Pt₃Ga₂Bi in Cmcm, no. 63; r²SCAN; energy above hull (E_hull): 55 meV per atom; cohesive energy: 4.68 eV atom⁻¹; electronic DOS g(EF): 0.37 per eV per atom; band value of the electronic specific heat coefficient: 5.16 mJ/(mol K²); calculated density: 13.8 g/cc; E_form (SOC): -0.451 eV atom⁻¹